{"compound": "tetragonal AsIn₂P", "space_group": "I4̄2d, No. 122", "method": "r²SCAN+rVV10", "unit cell volume [Å³]": 428.2, "number of formula units Z": 4}
{"compound": "chalcopyrite As₂MgSi", "method": "DFT (LDA)", "unit cell volume (Z = 4) [Å³]": 364.5}
{"compound": "rhombohedral AsISn₂", "space_group": "R3̄m, No. 166", "method": "DFT (LDA)", "unit cell volume (hexagonal axes, 12 atoms) [Å³]": 344.6, "volume per atom [Å³]": 28.71}
{"compound": "La2Sb2TeS", "space_group": "P4mm", "method": "r²SCAN+rVV10", "unit cell volume (6 atoms) [Å³]": 173.2}